Calculated properties

Within DFT (r2SCAN), Ti3MnCu2Al3 [P-62m, no. 189] is found to have a volume per atom of 14.5 Å³/atom. Ti2Si2O7 [C2/m, no. 12] (uniaxial strain ε = +0.75% along [010]) was studied in DFT (PBEsol), where its volume per atom equals 11.0 Å³/atom. TaWIr3Co3 [Amm2, no. 38] was studied in hybrid DFT (HSE06), where its volume per atom equals 13.6 Å³/atom. Within r2SCAN+rVV10, Ag4TeSe2 [P1, no. 1] is found to have a volume per atom of 22.4 Å³/atom. Within r2SCAN+rVV10, C26H30Co2N16O6 [P-1, no. 2] is found to have a volume per atom of 9.6 Å³/atom. Within DFT (r2SCAN), Ba6Mo2N6O [R-3, no. 148] is found to have a volume per atom of 22.3 Å³/atom. Within DFT (r2SCAN), La2Au3Zn4Ge [P-4m2, no. 115] is found to have a volume per atom of 20.5 Å³/atom. Within DFT (PBEsol), Ca2SSe [P4/mmm, no. 123] (+0.75% (001) biaxial strain) is found to have a volume per atom of 24.1 Å³/atom. Within DFT (PBEsol), Sc2FeCo [P4/mmm, no. 123] is found to have a volume per atom of 14.5 Å³/atom. Within DFT (PBEsol), MoP2 [C2/m] (+1.2% uniaxial strain along [001]) is found to have a volume per atom of 14.4 Å³/atom. Within DFT (r2SCAN), Ca2MgPt3Al4 [P-4m2, no. 115] is found to have a volume per atom of 19.3 Å³/atom. Within DFT (r2SCAN), B27 YCu is found to have a volume per atom of 21.5 Å³/atom. Within PET-OMAD-S (machine-learned potential), GeSi3O8 [P2/m, no. 10] is found to have a volume per atom of 8.2 Å³/atom. Within SCAN, BaPtZn [P63/mmc, no. 194] is found to have a volume per atom of 25.7 Å³/atom. Within N12, RbKAgAs [P21/m, no. 11] is found to have a volume per atom of 31.3 Å³/atom. Within DFT (PBEsol), In3Ga2As4Sb [R3m, no. 160] is found to have a volume per atom of 27.2 Å³/atom.